MnFe3Te4 in Cm by r2SCAN -> calculated VBM–CBM gap 0.23 eV
Hf2CSn in R3m, rhombohedral by HSEsol -> calculated VBM–CBM gap 0.00 eV
AcNO5H2 in P2_1, monoclinic by r2SCAN+rVV10 -> calculated VBM–CBM gap 3.81 eV
V2CoS6 in C2/m, monoclinic, at the lattice parameters of MnV2S6 by PBEsol+DMFT -> calculated VBM–CBM gap 0.00 eV
Cu4PtSr in P-6m2, hexagonal by r2SCAN -> calculated VBM–CBM gap 0.00 eV
Ga4Cu3PtCa2 in P-4m2, tetragonal by r2SCAN -> calculated VBM–CBM gap 0.00 eV
ScSbO4 in Cmmm, orthorhombic, +1.6% uniaxial deformation along [010] by LDA -> calculated VBM–CBM gap 1.59 eV
alumina (Al2O3) in P6_3/mmc, hexagonal by HSE06 -> calculated VBM–CBM gap 6.24 eV; vs expt.: Al2O3 (phase not stated): band gap = 8.9 eV
WMo3S8 in P-6m2, +3.38% shear strain between [1-100] and [0001] by vdW-DF3-opt1 -> calculated VBM–CBM gap 0.82 eV
LaVO2(IO3)4·H2O in P2_1, monoclinic by r2SCAN -> calculated VBM–CBM gap 3.19 eV
lanthanum borate (LaBO3) in Cmcm, orthorhombic by HSE06 -> calculated VBM–CBM gap 6.45 eV
K2ThBr2Cl4 in I4/mmm by HSE06 -> calculated VBM–CBM gap 5.76 eV
silver ditungstate (Ag2W2O7) in P-1, triclinic by DD-RSH-CAM with spin-orbit coupling -> calculated VBM–CBM gap 3.79 eV
Sr2IBr3 in P-4m2, tetragonal by HSE06 -> calculated VBM–CBM gap 4.71 eV
Ti4Sr3Cs2O11F2 in Fmm2, orthorhombic by r2SCAN+rVV10 -> calculated VBM–CBM gap 2.32 eV
Zn8Pd3 in C2/m, monoclinic by HSE06 -> calculated VBM–CBM gap 0.00 eV
ZnNa2OF2 in Cmc2_1, orthorhombic by DD-r2SCANH with spin-orbit coupling -> calculated VBM–CBM gap 7.01 eV
Hf2MgC in R3m, rhombohedral, at the lattice parameters of MgTi2C by r2SCAN -> calculated VBM–CBM gap 0.00 eV
NaRhCl6 in R-3 by PBEsol -> calculated VBM–CBM gap 0.00 eV
Y2Si2O7 in P21/m, -1% biaxial strain in the (001) plane by WC -> calculated VBM–CBM gap 5.34 eV
Ni3Ru3Co in Imm2, orthorhombic by r2SCAN -> calculated VBM–CBM gap 0.00 eV
Ni4PdCoPt2Si4 in Pmm2, orthorhombic by HSEsol -> calculated VBM–CBM gap 0.00 eV
V2TiSrO8 in C2/m, monoclinic by HSE06 -> calculated VBM–CBM gap 3.82 eV
ZnHg3S2Te2 in Pmm2, orthorhombic by r2SCAN+D3(BJ) -> calculated VBM–CBM gap 0.00 eV
PrSI in R-3m, rhombohedral by r2SCAN+rVV10 (remark: 4f levels left out) -> calculated VBM–CBM gap 2.68 eV
C26H12Br4GaS14 in P2_1/m, monoclinic, (001) biaxial strain, ε = -1.6% by HSE06+D3(BJ) -> calculated VBM–CBM gap 0.00 eV
Mg3YRb2F12 in R-3m, rhombohedral by HSE06 -> calculated VBM–CBM gap 0.00 eV
TaMgSrBaO6 in F-43m, cubic by HSE06 -> calculated VBM–CBM gap 0.00 eV
GaAu5Eu in I-4m2, tetragonal by HSE06 -> calculated VBM–CBM gap 0.00 eV
La3RhPd2In3 in P-62m by r2SCAN -> calculated VBM–CBM gap 0.00 eV
HfWS2Te2 in P-3m1, trigonal by r2SCAN+D3(BJ) -> calculated VBM–CBM gap 0.00 eV
ZnBiAgF6 in P-31c, trigonal by HSE06 -> calculated VBM–CBM gap 4.59 eV